When GaNbO4 (gallium niobate) (No. 109) is calculated with PBEsol, the K0 is 212 GPa.
We ran r2SCAN on LiTi2Co2Rh4Sn3 (P-3m1) and found that its K0 is 170 GPa.
When Mg3ZnSi2O8 (No. 166) is calculated with SevenNet-l3i5 (machine-learned potential), the K0 is 165 GPa.
When Sc4CTe2S (P2/m) is calculated with r2SCAN, the K0 is 91 GPa.
When La2Pt3InGa4 (No. 115) is calculated with r2SCAN, the K0 is 113 GPa.
When Nb4O5 (No. 65) is calculated with r2SCAN, the K0 is 229 GPa.
We ran PET-MAD-S 1.6 (machine-learned potential) on Pb3S2Se (No. 164) and found that its K0 is 53 GPa.
When MgHg2Zn2S5 (No. 119) is calculated with PBEsol, the K0 is 66 GPa.
We ran PBEsol on TaZr2CN2 (No. 107) and found that its K0 is 281 GPa.
We ran r2SCAN on NiTi2Te6 (No. 164) and found that its K0 is 30 GPa.
When YMg4Ga2 (No. 65) is calculated with r2SCAN, the K0 is 54 GPa.
We ran PBEsol on PdPt4Ni3 (No. 139) and found that its K0 is 246 GPa.
We ran r2SCAN on ordered Ba0.5Sr0.5B6 (No. 225) and found that its K0 is 151 GPa.
When A15 Mo3Ge (No. 223) is calculated with r2SCAN, the K0 is 253 GPa.
We ran r2SCAN on hexagonal dinickel phosphide and found that its K0 is 209 GPa.
We ran r2SCAN on Zr3Ru (P4/mmm) and found that its K0 is 123 GPa.
We ran r2SCAN on MgInSn2 (No. 123) and found that its K0 is 46 GPa.
When Y2GaSn (No. 11) is calculated with r2SCAN, the K0 is 72 GPa.
When Mg3Zr2TiN6 (No. 12) is calculated with r2SCAN, the K0 is 196 GPa.
When K2CuNbS4 (No. 70) is calculated with r2SCAN+rVV10, the K0 is 25 GPa.
We ran r2SCAN on Pd6Ag3Ge (No. 12) and found that its K0 is 143 GPa.
We ran r2SCAN on Ni2CrS4 (No. 74) and found that its K0 is 86 GPa.
We ran r2SCAN on SrS3 (strontium trisulfide) (No. 113) and found that its K0 is 43 GPa.
When CuTeSeI (No. 14) is calculated with r2SCAN+rVV10, the K0 is 19 GPa.